PET-OMat-S (machine-learned potential) run on BaCoO3 (Cmcm, no. 63) finished: cell volume (20 atoms) = 311.6 Å³
PBEsol run on stannite Cu2ZnGeSe4 (I-42m) finished: cell volume V = 343.3 Å³, number of atoms in the cell = 16
r2SCAN+D3 run on W10O29 (P2/m) finished: cell volume V = 1072 Å³, number of formula units Z = 2
PBEsol run on NaGeSb (P6_3mc, no. 186) finished: cell volume V (6 atoms) = 164.4 Å³
r²SCAN run on Ti2AlC MAX phase finished: unit cell volume (Z = 2) = 111.3 Å³
r²SCAN run on KMo3S3 (P6_3/m, no. 176) finished: unit-cell volume (Z = 2) = 300.4 Å³
r²SCAN run on ZnGa14Sn (P4/mmm, no. 123) finished: unit cell volume = 293.9 Å³, number of atoms in the cell = 16
r²SCAN run on AlB2-type CrB2 (P6/mmm, no. 191) finished: unit cell volume (Z = 1) = 23.46 Å³, volume per atom = 7.820 Å³
OFR2 run on ordered In0.2Al0.8P0.4As0.6 (Imm2, no. 44) finished: unit cell volume (20 atoms) = 452.7 Å³
r²SCAN run on LaRuSn3 (Pm-3n) finished: unit cell volume (Z = 8) = 947.6 Å³
r2SCAN0 run on Hf2ZrO6 (I4/m, no. 87) finished: cell volume V (Z = 8) = 1138 Å³, volume per atom = 15.81 Å³
r2SCAN0 run on CsErZnTe3 (Cmcm, no. 63) finished: unit cell volume = 870.2 Å³, number of formula units Z = 4
r²SCAN run on RuAl2Sn4 (Cmcm, no. 63) finished: unit cell volume (Z = 4) = 608.7 Å³, volume per atom = 21.74 Å³
r²SCAN run on TiVOs6B16 (R3m, no. 160) finished: unit cell volume (hexagonal axes, 72 atoms) = 643.7 Å³, volume per atom = 8.940 Å³
RPBE run on TaWMo2 (P2/m, no. 10) finished: unit cell volume (4 atoms) = 66.36 Å³
r2SCAN+rVV10 run on RbKP3 (Fmmm, no. 69) finished: unit cell volume (40 atoms) = 1188 Å³